formula	functional	remark	static dielectric constant
amorphous Si₆₉N₁₁H₂₀ (at.%, ρ = 2.355 g/cm³)	DFT-r2SCAN	a learned potential made the glass	13.261